We ran r2SCAN+rVV10 on BiSbS (Cm) and found that its magnetic moment is 0.00 μB per formula unit.
We ran r2SCAN on Y2Be17 (R-3m) and found that its net moment is 0.00 μB per formula unit.
We ran r2SCAN on Ti₃C₂O (P6₃/mmc) and found that its magnetic moment is 0.00 μB per formula unit.
When MnFe₂Al₃ (P4/mmm) is calculated with N12, the net magnetic moment is 2.85 μB/formula unit.
When K₂NaSc₃Zr₂O₁₀ (Cm) is calculated with r2SCAN+rVV10, the total spin moment is 0.00 μB/formula unit.
We ran HSE06 on SiAs12O20 (I-4) and found that its net magnetic moment is 0.00 μB per formula unit.
We ran r2SCAN on Ag₂HfSiO₅ (Cmcm) and found that its magnetic moment per formula unit is 0.00 μB.
When Mn3Ni7 (C2/m) is calculated with r2SCAN (remark: not the ground state), the total spin moment is 15.53 μB per formula unit.
When Sb₂Sr₂CdFe₂O₈ (I4/mmm) is calculated with r2SCAN+rVV10 (remark: another spin order may be lower), the total magnetic moment per formula unit is 7.07 μB.
We ran PBEsol on Cs₄IrS₄ (C2/m) (remark: not the ground state) and found that its net moment per formula unit is 3.00 μB.
We ran r2SCAN on ScV₆Ge₆ (P6/mmm) and found that its magnetic moment per formula unit is 0.00 μB.
We ran r2SCAN+rVV10 on Rh₂CuSb (Fm3̄m) (remark: the magnetic order is undecided) and found that its magnetic moment is 0.2 μB per formula unit.
When YSc₂₄In₇S₄₈ (R3) is calculated with r2SCANh, the net moment is 0.00 μB per formula unit.
We ran optPBE-vdW on Ca₂Co₂CuO₅ (Amm2) (remark: another spin order may be lower) and found that its total spin moment is 3.46 μB per formula unit.
When cubic PbVO₃ is calculated with AM05+U, the total magnetic moment is 1.0 μB per formula unit.
We ran r2SCAN on Ba2LaAsO6 (Fm-3m) and found that its magnetic moment is 0.00 μB per formula unit.
We ran r2SCAN on NiIrGa (Cm) and found that its net magnetic moment is 0.60 μB per formula unit.
When Pb₂GaO₃Cl (R32) is calculated with HSE06+D3, the total magnetic moment is 0.00 μB/formula unit.
We ran r2SCAN on Ti₃Sn₁₁O₇ (C2/m) and found that its net magnetic moment per formula unit is 0.00 μB.
When HfTa5Se3 (Pmmn) is calculated with r2SCAN+rVV10, the total spin moment is 0.00 μB per formula unit.
When AlMoO₃ (Cm) is calculated with HSE06, the net moment is 0.00 μB per formula unit.
When Ra₂SrMoO₆ (P6₃mc) is calculated with r2SCAN, the net magnetic moment is 0.00 μB/formula unit.
We ran r2SCAN on Mn2FeAl (Imm2) and found that its total spin moment per formula unit is 0.00 μB.
When HfVN₂F₂ (Pm) is calculated with PBEsol (remark: another spin order may be lower), the total spin moment is 1.00 μB per formula unit.
We ran r2SCAN+U on NiCoF₆ (R3̄) and found that its total magnetic moment is 3.00 μB per formula unit.
We ran r2SCAN+U+rVV10 on LiNiMoCl6 (P2221) and found that its net magnetic moment is 0.00 μB/formula unit.
When RaSr₂Ca (R3̄m) is calculated with PBEsol, the total spin moment is 0.00 μB/formula unit.
We ran r2SCAN on pyrochlore Pb₂Sb₂O₇ and found that its magnetic moment per formula unit is 0.18 μB.
When HoNi₅Si₂ (Immm) is calculated with r2SCAN (remark: 4f moments left out), the total magnetic moment is 0.00 μB/formula unit.
When SrLaTiN₃ (P4/nmm) is calculated with r2SCAN, the magnetic moment per formula unit is 0.00 μB.
When Tl2HgPuCl6 (R3) is calculated with r2SCAN+rVV10, the net magnetic moment is 4.0 μB per formula unit.
When Cu₂ZnSiSe₃S (Cm) is calculated with r2SCAN, the magnetic moment is 0.00 μB per formula unit.